TiMnCoO4 (space group Imma) was studied in r²SCAN+U, where its spin-spiral energy gain over the lowest collinear state equals 0.7 meV per magnetic atom, its magnitude of the spin-spiral wave vector q equals 240 ° per nm, its spin-spiral period equals 15 angstrom and its angle away from parallel or antiparallel alignment for the spiral's nearest rotating spins equals 72 degrees.